Simulation summary

tetragonal IrNi$_2$W in I$\bar{4}$m2, no. 119 by r²SCAN → real part of the dielectric function at 633 nm 9.9, absorptive part ε$_2$ of the complex permittivity for 633 nm light 32
ZrMnIr2 in P4/mmm by r²SCAN → real part of the dielectric function at 633 nm 16, absorptive part ε$_2$ of the complex permittivity for 633 nm light 25
tetragonal Al$_2$Nb$_2$Hf in P4/mbm, no. 127 by r²SCAN → real part of the dielectric function at 633 nm 7.2, absorptive part ε$_2$ of the complex permittivity for 633 nm light 16
rhombohedral ZnIr$_8$Y$_3$ in R3m, no. 160 by r²SCAN → real part of the dielectric function at 633 nm -12, absorptive part ε$_2$ of the complex permittivity for 633 nm light 43
HfMn2B2 in I4/mmm by r²SCAN → real part of the dielectric function at 633 nm 11, absorptive part ε$_2$ of the complex permittivity for 633 nm light 28
rhombohedral Ga$_{12}$Ir$_6$Ca in R$\bar{3}$m, no. 166 by r²SCAN → real part of the dielectric function at 633 nm 5.3, absorptive part ε$_2$ of the complex permittivity for 633 nm light 18
tetragonal Ag$_5$La$_4$Sb$_7$ in I$\bar{4}$2m, no. 121 by r2SCAN+rVV10 → real part of the dielectric function at 633 nm 6.6, absorptive part ε$_2$ of the complex permittivity for 633 nm light 16
monoclinic BiAuY$_4$Se$_2$ in P2/m, no. 10 by r2SCAN+rVV10 → real part of the dielectric function at 633 nm 2.9, absorptive part ε$_2$ of the complex permittivity for 633 nm light 7.1
orthorhombic ZrAsP in Pnma, no. 62 by r²SCAN → real part of the dielectric function at 633 nm 15, absorptive part ε$_2$ of the complex permittivity for 633 nm light 18
orthorhombic V$_3$CP in Pnma, no. 62 by r²SCAN → real part of the dielectric function at 633 nm -0.77, absorptive part ε$_2$ of the complex permittivity for 633 nm light 23
tetragonal Ca$_4$Sb$_2$N in I4/mmm, no. 139 by r2SCAN+rVV10 → real part of the dielectric function at 633 nm 3.8, absorptive part ε$_2$ of the complex permittivity for 633 nm light 0.23
NiZrTe2 in Cmce by r2SCAN+rVV10 → real part of the dielectric function at 633 nm 5.0, absorptive part ε$_2$ of the complex permittivity for 633 nm light 11
tetragonal Pd$_4$YLa$_2$Ge$_3$ in P$\bar{4}$m2, no. 115 by r²SCAN → real part of the dielectric function at 633 nm -0.18, absorptive part ε$_2$ of the complex permittivity for 633 nm light 13
SrNi2In3 in Cmcm by r²SCAN → real part of the dielectric function at 633 nm 1.0, absorptive part ε$_2$ of the complex permittivity for 633 nm light 16
hexagonal Nb$_4$MnS$_8$ in P6$_3$/mmc, no. 194 by r²SCAN → real part of the dielectric function at 633 nm 12, absorptive part ε$_2$ of the complex permittivity for 633 nm light 5.5
monoclinic ScYSr$_2$Se$_4$ in P2/m, no. 10 by r2SCAN+rVV10 → real part of the dielectric function at 633 nm 0.19, absorptive part ε$_2$ of the complex permittivity for 633 nm light 1.9
tetragonal GaMoNbTi in P4mm, no. 99 by r²SCAN → real part of the dielectric function at 633 nm 8.8, absorptive part ε$_2$ of the complex permittivity for 633 nm light 32
monoclinic Al$_{11}$PdSr in C2/m, no. 12 by r²SCAN → real part of the dielectric function at 633 nm -25, absorptive part ε$_2$ of the complex permittivity for 633 nm light 30
tetragonal Ni$_2$La$_5$As in I4/mcm, no. 140 by r²SCAN → real part of the dielectric function at 633 nm -2.6, absorptive part ε$_2$ of the complex permittivity for 633 nm light 17
orthorhombic CuPd$_3$La$_2$ in Pmm2, no. 25 by r²SCAN → real part of the dielectric function at 633 nm 6.9, absorptive part ε$_2$ of the complex permittivity for 633 nm light 16
monoclinic ZnPtRh in Pm, no. 6 by r²SCAN → real part of the dielectric function at 633 nm -14, absorptive part ε$_2$ of the complex permittivity for 633 nm light 20
rhombohedral In$_4$Ag$_2$PdBa in R$\bar{3}$m, no. 166 by r²SCAN → real part of the dielectric function at 633 nm -3.9, absorptive part ε$_2$ of the complex permittivity for 633 nm light 21
tetragonal Be$_2$CaGe$_2$ in P4/nmm, no. 129 by r²SCAN → real part of the dielectric function at 633 nm 6.3, absorptive part ε$_2$ of the complex permittivity for 633 nm light 8.6
LaAgAuGe2 in I-4m2 by r²SCAN → real part of the dielectric function at 633 nm 4.0, absorptive part ε$_2$ of the complex permittivity for 633 nm light 15